Simulation summary

| formula | symmetry | system | functional | result |
|---|---|---|---|---|
| C7H7NO5U | P-1, no. 2 | (01-2)-oriented surface, outermost layer H (out of O2H3), subsurface O2H2 (out of O2H3) and C, from the bulk band edges | HSE06 | surface electron affinity 3.42 eV |
| Th2S5 | Pbcn, no. 60 | - | HSE06 | theoretical lowest direct bandgap 2.78 eV; theoretical electronic band gap Eg with SOC included 2.75 eV; theoretical Eg^dir (with SOC) 2.79 eV |